Sc4NbTe4 (C2/m) / PET-MAD-S 1.6 (machine-learned potential) / polycrystalline shear modulus in the Voigt-Reuss-Hill approximation: 26.79 GPa / E_VRH: 68.70 GPa / Poisson's ratio (Hill): 0.282 / longitudinal sound velocity v_l (polycrystalline): 3.980 km s⁻¹ / polycrystalline transverse sound velocity: 2.193 km s⁻¹ / Debye temperature from elastic constants: 245.8 K